Computed values

Q: What does r²SCAN+SOC give for holes in AsPO5 (space group P212121) (remark: The holes are so heavy that they may hop rather than move in bands, which the calculation assumes)?
A: The thermoelectric power at 900 K and a carrier density of 1e+18 cm⁻³ is 828 μV/K, the thermoelectric power at 900 K and a carrier density of 1e+19 cm⁻³ is 630 μV/K, the thermoelectric power at 900 K and a carrier density of 1e+20 cm⁻³ is 431 μV/K and the thermoelectric power at 900 K and a carrier density of 1e+21 cm⁻³ is 229 μV/K.

Task: estimate the HSE06+SOC result for holes in ordered Sr0.5Ca0.5P (space group P-62m).
Answer: thermoelectric power at 900 K and a carrier density of 1e+18 cm⁻³ 602 μV/K, thermoelectric power at 900 K and a carrier density of 1e+19 cm⁻³ 428 μV/K, thermoelectric power at 900 K and a carrier density of 1e+20 cm⁻³ 238 μV/K and thermoelectric power at 900 K and a carrier density of 1e+21 cm⁻³ 83 μV/K

Task: estimate the HSE06+SOC result for holes in defect chalcopyrite zinc gallium telluride.
Answer: thermoelectric power at 900 K and a carrier density of 1e+18 cm⁻³ 621 μV/K, thermoelectric power at 900 K and a carrier density of 1e+19 cm⁻³ 424 μV/K, thermoelectric power at 900 K and a carrier density of 1e+20 cm⁻³ 235 μV/K and thermoelectric power at 900 K and a carrier density of 1e+21 cm⁻³ 91 μV/K

Q: What does HSE06+SOC give for electrons in the conduction band of In2BaP2 (space group P21/m)?
A: The thermoelectric power at 900 K and a carrier density of 1e+18 cm⁻³ is -517 μV/K, the thermoelectric power at 900 K and a carrier density of 1e+19 cm⁻³ is -340 μV/K and the thermoelectric power at 900 K and a carrier density of 1e+20 cm⁻³ is -158 μV/K.

Task: estimate the r²SCAN+SOC result for holes in spinel MgY2Se4.
Answer: thermoelectric power at 900 K and a carrier density of 1e+18 cm⁻³ 684 μV/K, thermoelectric power at 900 K and a carrier density of 1e+19 cm⁻³ 486 μV/K, thermoelectric power at 900 K and a carrier density of 1e+20 cm⁻³ 291 μV/K and thermoelectric power at 900 K and a carrier density of 1e+21 cm⁻³ 118 μV/K

Task: estimate the r²SCAN+SOC result for holes in W2InRbO8 (space group P-3m1).
Answer: thermoelectric power at 900 K and a carrier density of 1e+18 cm⁻³ 856 μV/K, thermoelectric power at 900 K and a carrier density of 1e+19 cm⁻³ 658 μV/K, thermoelectric power at 900 K and a carrier density of 1e+20 cm⁻³ 459 μV/K and thermoelectric power at 900 K and a carrier density of 1e+21 cm⁻³ 261 μV/K

Task: estimate the r²SCAN+SOC result for electrons in the conduction band of bismuth scandate (space group R3c).
Answer: thermoelectric power at 900 K and a carrier density of 1e+18 cm⁻³ -702 μV/K, thermoelectric power at 900 K and a carrier density of 1e+19 cm⁻³ -504 μV/K, thermoelectric power at 900 K and a carrier density of 1e+20 cm⁻³ -308 μV/K and thermoelectric power at 900 K and a carrier density of 1e+21 cm⁻³ -129 μV/K

Q: What does r²SCAN+SOC give for electrons in YOF (space group Pnma)?
A: The thermoelectric power at 900 K and a carrier density of 1e+18 cm⁻³ is -858 μV/K, the thermoelectric power at 900 K and a carrier density of 1e+19 cm⁻³ is -659 μV/K, the thermoelectric power at 900 K and a carrier density of 1e+20 cm⁻³ is -461 μV/K and the thermoelectric power at 900 K and a carrier density of 1e+21 cm⁻³ is -262 μV/K.

Task: estimate the HSE06+SOC result for electrons in the conduction band of Mg3Sr2H10 (space group C2/m).
Answer: thermoelectric power at 900 K and a carrier density of 1e+18 cm⁻³ -639 μV/K, thermoelectric power at 900 K and a carrier density of 1e+19 cm⁻³ -441 μV/K, thermoelectric power at 900 K and a carrier density of 1e+20 cm⁻³ -247 μV/K and thermoelectric power at 900 K and a carrier density of 1e+21 cm⁻³ -85 μV/K

Q: What does r²SCAN+SOC give for electrons in Nd2Pt2O7 (space group Fd-3m) (remark: The undoped crystal's own electrons and holes change the coefficient by 10 μV/K or more up to 10¹⁸ per cm³ at 900 K, and the second set's often at heavier doping and lower temperature too. Those values hang on the gap, and on giving electrons and holes the same relaxation time. r2SCAN usually makes a gap too narrow. In the DFT code and without spin-orbit coupling, HSE06 gives these bands a gap of 2.67 eV)?
A: The thermoelectric power at 900 K and a carrier density of 1e+18 cm⁻³ is -675 μV/K, the thermoelectric power at 900 K and a carrier density of 1e+19 cm⁻³ is -492 μV/K, the thermoelectric power at 900 K and a carrier density of 1e+20 cm⁻³ is -297 μV/K and the thermoelectric power at 900 K and a carrier density of 1e+21 cm⁻³ is -121 μV/K.

Q: What does HSE06+SOC give for holes in HfLa2SrO6 (space group R3)?
A: The thermoelectric power at 900 K and a carrier density of 1e+18 cm⁻³ is 848 μV/K, the thermoelectric power at 900 K and a carrier density of 1e+19 cm⁻³ is 650 μV/K, the thermoelectric power at 900 K and a carrier density of 1e+20 cm⁻³ is 452 μV/K and the thermoelectric power at 900 K and a carrier density of 1e+21 cm⁻³ is 254 μV/K.

Q: What does HSE06+SOC give for holes in Rb2Se2 (space group P-62m)?
A: The thermoelectric power at 900 K and a carrier density of 1e+18 cm⁻³ is 786 μV/K, the thermoelectric power at 900 K and a carrier density of 1e+19 cm⁻³ is 588 μV/K, the thermoelectric power at 900 K and a carrier density of 1e+20 cm⁻³ is 391 μV/K and the thermoelectric power at 900 K and a carrier density of 1e+21 cm⁻³ is 200 μV/K.

Task: estimate the HSE06+SOC result for holes in BaGeF6 (space group R-3m).
Answer: thermoelectric power at 900 K and a carrier density of 1e+18 cm⁻³ 792 μV/K, thermoelectric power at 900 K and a carrier density of 1e+19 cm⁻³ 594 μV/K, thermoelectric power at 900 K and a carrier density of 1e+20 cm⁻³ 396 μV/K and thermoelectric power at 900 K and a carrier density of 1e+21 cm⁻³ 202 μV/K

Q: What does HSE06+SOC give for electrons in InVO4 (space group I41/amd)?
A: The thermoelectric power at 900 K and a carrier density of 1e+18 cm⁻³ is -794 μV/K, the thermoelectric power at 900 K and a carrier density of 1e+19 cm⁻³ is -595 μV/K, the thermoelectric power at 900 K and a carrier density of 1e+20 cm⁻³ is -397 μV/K and the thermoelectric power at 900 K and a carrier density of 1e+21 cm⁻³ is -201 μV/K.

Q: What does HSE06+SOC give for electrons in the conduction band of AIS (space group R-3m)?
A: The thermoelectric power at 900 K and a carrier density of 1e+18 cm⁻³ is -313 μV/K, the thermoelectric power at 900 K and a carrier density of 1e+19 cm⁻³ is -380 μV/K and the thermoelectric power at 900 K and a carrier density of 1e+20 cm⁻³ is -196 μV/K.

Q: What does r²SCAN+SOC give for electrons in the conduction band of Mg(ClO3)2·2H2O (space group P21/c)?
A: The thermoelectric power at 900 K and a carrier density of 1e+18 cm⁻³ is -822 μV/K, the thermoelectric power at 900 K and a carrier density of 1e+19 cm⁻³ is -624 μV/K, the thermoelectric power at 900 K and a carrier density of 1e+20 cm⁻³ is -426 μV/K and the thermoelectric power at 900 K and a carrier density of 1e+21 cm⁻³ is -233 μV/K.